Simulation summary

Task: estimate the r2SCAN result for Sc₆Ir₂O (P2₁/c, No. 14).
Answer: mean net atomic charge of Sc from Bader analysis 1.44 e, mean net atomic charge of Ir from Bader analysis -3.27 e and mean net atomic charge of O from Bader analysis -1.53 e

Task: estimate the r2SCAN result for Hf₃NiPd₂GaAl₂ (Amm2, No. 38).
Answer: principal component of the electric field gradient at the nickel site 2.30 ×10²¹ V/m², ηQ(Ni) 0.43, magnitude of CQ(Ni) 9.01 MHz, Ni NQR frequency ν_NQR (highest line) 4.64 MHz, principal component of the electric field gradient at the palladium site 11.1 ×10²¹ V/m² and ηQ(Pd) 0.27

Task: estimate the HSE06 result for MnCr₂WO₈ (Cmmm, No. 65).
Answer: size of the largest magnetic moment inside any manganese atomic sphere 2.62 μ_B and size of the largest magnetic moment inside any chromium atomic sphere 2.36 μ_B

Q: What does r2SCAN give for YPtGa (Pnma, No. 62)?
A: The maximum phonon frequency is 215 cm^-1, the average phonon frequency is 128 cm^-1, the ΘD from the first moment of the phonon DOS is 246 K, the maximum phonon gap width Δω_max is 0 cm^-1, the zero-point energy is 23.8 meV atom⁻¹ and the isochoric specific heat capacity (298 K) is 0.204 J/g·K.